Calculated properties

MnMoO(PO₄) (C2/c) was studied in r2SCAN, where its max. atomic moment equals 4.07 μB, its μ0M equals 0.24 T and its energetic preference for ferromagnetism over the lowest-lying alternative ordering equals -237 meV per magnetic atom.
CuAu₂O₄ (P2₁/c) was studied in r²SCAN+U, where its max. atomic moment equals 0.65 μB, its μ0M equals 0.00 T and its energetic preference for ferromagnetism over the lowest-lying alternative ordering equals -13 meV per magnetic atom.
TiNbO4 (Pc) was studied in r²SCAN+U, where its max. atomic moment equals 0.68 μB, its μ0M equals 0.17 T and its energetic preference for ferromagnetism over the lowest-lying alternative ordering equals 1 meV per magnetic atom.
Y4Co4Ga (C2/m) was studied in r2SCAN (remark: the magnetic order is undecided), where its max. atomic moment equals 1.39 μB, its μ0M equals 0.22 T, its Fermi-level spin polarization magnitude equals 3 % and its energetic preference for ferromagnetism over the lowest-lying alternative ordering equals 0.0 meV per magnetic atom.
FeBSe₃ (Cc) was studied in r²SCAN+rVV10, where its max. atomic moment equals 2.71 μB, its μ0M equals 0.00 T and its energetic preference for ferromagnetism over the lowest-lying alternative ordering equals -104 meV per magnetic atom.
FeV3O8 (Amm2) was studied in r²SCAN+U, where its max. atomic moment equals 3.92 μB, its μ0M equals 0.00 T and its energetic preference for ferromagnetism over the lowest-lying alternative ordering equals -31 meV per magnetic atom.
Within r²SCAN+U, MnV₅O₁₂ (P1) is found to have a max. atomic moment of 2.81 μB, a μ0M of 0.53 T and an energetic preference for ferromagnetism over the lowest-lying alternative ordering of 6.6 meV per magnetic atom.
MnInAl₂ (P4/nmm) was studied in r2SCAN (remark: the magnetic order is undecided), where its max. atomic moment equals 3.22 μB, its μ0M equals 0.00 T, its Fermi-level spin polarization magnitude equals 0.00 % and its energetic preference for ferromagnetism over the lowest-lying alternative ordering equals -36 meV per magnetic atom.
Within r2SCAN, Co₃FeO₄ (Pm-3m) is found to have a max. atomic moment of 3.52 μB and a μ0M of 0.00 T.
orthorhombic LaTiO3 (Pnma) was studied in r²SCAN+rVV10, where its max. atomic moment equals 0.54 μB, its μ0M equals 0.00 T, its Fermi-level spin polarization magnitude equals 0.00 % and its energetic preference for ferromagnetism over the lowest-lying alternative ordering equals -14 meV per magnetic atom. In experiments on it, the ordered moment is 0.45 μB (for Ti, 10 K, G-type antiferromagnet, powder neutron diffraction). In experiments on LaTiO3 (phase not stated), the saturation moment per atom is 0.0014 μB (4.2 K, weak ferromagnet).
Within HSE06, Rb₂VO₃ (Cmce) is found to have a max. atomic moment of 0.67 μB, a μ0M of 0.00 T and an energetic preference for ferromagnetism over the lowest-lying alternative ordering of -55 meV per magnetic atom.
Within r²SCAN+rVV10, Mn₇Rh₈S (Pm-3m) is found to have a max. atomic moment of 3.90 μB, a μ0M of 1.68 T, a Fermi-level spin polarization magnitude of 58 % and an energetic preference for ferromagnetism over the lowest-lying alternative ordering of 22 meV per magnetic atom.
Within r²SCAN+U, NiWSiO₆ (P1) (remark: the magnetic order is undecided) is found to have a max. atomic moment of 1.71 μB, a μ0M of 0.00 T and an energetic preference for ferromagnetism over the lowest-lying alternative ordering of -3 meV per magnetic atom.
Cr5S8 (C2/m) was studied in r2SCAN (remark: the magnetic order is undecided), where its max. atomic moment equals 2.60 μB, its μ0M equals 0.41 T, its Fermi-level spin polarization magnitude equals 99 % and its energetic preference for ferromagnetism over the lowest-lying alternative ordering equals 0.0 meV per magnetic atom.
Within r2SCAN, FeNi₁₅Sb₄ (P2₁/m) (remark: the magnetic order is undecided) is found to have a max. atomic moment of 3.26 μB, a μ0M of 0.27 T, a Fermi-level spin polarization magnitude of 21 % and an energetic preference for ferromagnetism over the lowest-lying alternative ordering of 0.0 meV per magnetic atom.
FeCo2Sn2 (Pmma) was studied in r2SCAN, where its max. atomic moment equals 2.94 μB, its μ0M equals 0.69 T, its Fermi-level spin polarization magnitude equals 41 % and its energetic preference for ferromagnetism over the lowest-lying alternative ordering equals 27 meV per magnetic atom.
AgCo2O4 (C2/m) was studied in r²SCAN+U, where its max. atomic moment equals 0.56 μB, its μ0M equals 0.17 T, its Fermi-level spin polarization magnitude equals 88 % and its energetic preference for ferromagnetism over the lowest-lying alternative ordering equals 4 meV per magnetic atom.
Mn₄Ir₃Ge (Pmmm) was studied in r2SCAN (remark: the magnetic order is undecided), where its max. atomic moment equals 3.73 μB, its μ0M equals 0.09 T, its Fermi-level spin polarization magnitude equals 30 % and its energetic preference for ferromagnetism over the lowest-lying alternative ordering equals -220 meV per magnetic atom.
KGdThTe₆ (Amm2) was studied in r2SCAN, where its max. atomic moment equals 7.06 μB, its μ0M equals 0.00 T and its energetic preference for ferromagnetism over the lowest-lying alternative ordering equals -1 meV per magnetic atom.
Within r²SCAN+rVV10, Ca₂LaZn (Cmcm) (remark: the magnetic order is undecided) is found to have a max. atomic moment of 0.14 μB, a μ0M of 0.04 T and a Fermi-level spin polarization magnitude of 48 %.
Within r2SCAN, Ti₄Fe₃Cd₂ (I4/mmm) (remark: the magnetic order is undecided) is found to have a max. atomic moment of 1.73 μB, a μ0M of 0.00 T and a Fermi-level spin polarization magnitude of 0.00 %.
Within r2SCAN, GdGe₃₉AsTe₇Se₃₂ (P1) (remark: the magnetic order is undecided) is found to have a max. atomic moment of 7.00 μB, a μ0M of 0.04 T and an energetic preference for ferromagnetism over the lowest-lying alternative ordering of 0.0 meV per magnetic atom.
Within r²SCAN+U, Cs₃NiO₃ (Pbca) (remark: the magnetic order is undecided) is found to have a max. atomic moment of 1.84 μB, a μ0M of 0.00 T and an energetic preference for ferromagnetism over the lowest-lying alternative ordering of 0.0 meV per magnetic atom.
Cr₂C (P-3m1) was studied in r2SCAN, where its max. atomic moment equals 1.29 μB, its μ0M equals 0.00 T, its Fermi-level spin polarization magnitude equals 0.00 % and its energetic preference for ferromagnetism over the lowest-lying alternative ordering equals -56.4 meV per magnetic atom.
Within r2SCAN, Co2N (Pn-3m) is found to have a max. atomic moment of 1.69 μB and an energetic preference for ferromagnetism over the lowest-lying alternative ordering of -52.6 meV per magnetic atom.
PbPd₇BrF₁₅ (R3) was studied in r²SCAN0 (remark: the magnetic order is undecided), where its max. atomic moment equals 1.53 μB, its μ0M equals 0.07 T and its energetic preference for ferromagnetism over the lowest-lying alternative ordering equals -33 meV per magnetic atom.
Within r²SCAN+U, Li₂Ni₅MnO₈ (Cmcm) is found to have a max. atomic moment of 2.68 μB, a μ0M of 0.00 T and an energetic preference for ferromagnetism over the lowest-lying alternative ordering of -81 meV per magnetic atom.
TaMnGa₆ (P4/mmm) was studied in r2SCAN, where its max. atomic moment equals 3.37 μB, its μ0M equals 0.00 T, its Fermi-level spin polarization magnitude equals 0.00 % and its energetic preference for ferromagnetism over the lowest-lying alternative ordering equals -56 meV per magnetic atom.
Ti₃TaO₂ (Cmcm) was studied in r2SCAN, where its max. atomic moment equals 0.70 μB, its μ0M equals 0.00 T, its Fermi-level spin polarization magnitude equals 0.00 % and its energetic preference for ferromagnetism over the lowest-lying alternative ordering equals -28 meV per magnetic atom.
Within r2SCAN, Ni2Pt9CuZn3Al (P4/mmm) is found to have a max. atomic moment of 1.08 μB, a μ0M of 0.00 T, a Fermi-level spin polarization magnitude of 0.00 % and an energetic preference for ferromagnetism over the lowest-lying alternative ordering of -26 meV per magnetic atom.
Within r²SCAN+rVV10, Fe₂AlSb (P-6m2) is found to have a max. atomic moment of 2.41 μB, a μ0M of 0.00 T, a Fermi-level spin polarization magnitude of 0.00 % and an energetic preference for ferromagnetism over the lowest-lying alternative ordering of -9 meV per magnetic atom.